Simulation summary

In$_2$BiGaS$_6$ [Cm] by optB88-vdW => cell volume V (20 atoms) 495.6 Å³, volume per atom 24.78 Å³
InSc$_2$Y$_2$N$_5$ [Immm] by r2SCAN+rVV10 => cell volume V (Z = 2) 258.2 Å³
V$_5$S$_4$Se$_6$ [P3m1] by r2SCAN+D3(BJ) => cell volume V (15 atoms) 278.4 Å³
Ga$_7$P$_5$As$_2$ [I-4m2] by r²SCAN => cell volume V 585.6 Å³, number of atoms in the cell 28, volume per atom 20.92 Å³
MoWNbGaZnO$_8$ [Cc] by r²SCAN => cell volume V 571.0 Å³, number of formula units Z 4, volume per atom 10.98 Å³
scheelite calcium tungstate by LDA => cell volume V (Z = 4) 292.3 Å³
PtAgW$_2$ [Pmm2] by r²SCAN => cell volume V 62.87 Å³, number of formula units Z 1, volume per atom 15.72 Å³
MoBa$_3$O$_6$ [R-3] by r2SCAN+rVV10 => cell volume V (hexagonal axes, 60 atoms) 1089 Å³, volume per atom 18.16 Å³
Cu$_2$NiCo$_2$ [P3m1] by GGA-PBEsol => cell volume V (Z = 2) 107.5 Å³
Sn$_2$LaCsO$_6$ [I-42m] by GGA-PBEsol => cell volume V (20 atoms) 278.4 Å³
FeCo$_2$Si [Pm-3m] by BEEF-vdW => cell volume V 177.8 Å³, number of atoms in the cell 16
CoAuAl6 [P-6m2] by GGA-PBEsol => cell volume V 125.3 Å³, number of atoms in the cell 8
NiGdO$_2$ [C2/m] by r2SCAN+U => cell volume V 128.5 Å³, number of formula units Z 2, volume per atom 16.06 Å³
InCs$_2$Br$_5$ [P4/mmm] by r2SCAN+SOC => cell volume V (8 atoms) 332.8 Å³
Rb2PdH4 [I4/mmm] by PET-OMAD-S (machine-learned potential) => cell volume V (Z = 2) 287.1 Å³
AlYN$_2$ [Ima2] by GGA-PBE => cell volume V (32 atoms) 459.4 Å³
In$_2$Bi$_2$La$_2$O [I4/mmm] by r²SCAN => cell volume V (Z = 2) 412.6 Å³, volume per atom 29.47 Å³
Ba$_2$PbB$_2$O$_6$ [C2/m] by r²SCAN => cell volume V 328.2 Å³, number of atoms in the cell 22
SnGe$_2$O$_6$ [C2] by rigid-ion Morse (force field) => cell volume V (Z = 2) 326.4 Å³
Ni$_4$Sr$_2$Si$_3$Ge [Amm2] by r2SCAN+rVV10 => cell volume V 335.0 Å³, number of formula units Z 2
Ga$_2$Se$_5$ [I4/m] by GGA-PBEsol => cell volume V (Z = 2) 333.2 Å³
Zr$_3$Te$_3$S$_2$ [R-3m] by r²SCAN => cell volume V (hexagonal axes, Z = 6) 1279 Å³, volume per atom 26.65 Å³
Al$_{16}$Os$_7$Sc$_6$ [Fm-3m] by r²SCAN => cell volume V 1879 Å³, number of atoms in the cell 116
Ga$_2$SrBaF$_{10}$ [C2] by GGA-PBEsol => cell volume V 465.9 Å³, number of atoms in the cell 28, volume per atom 16.64 Å³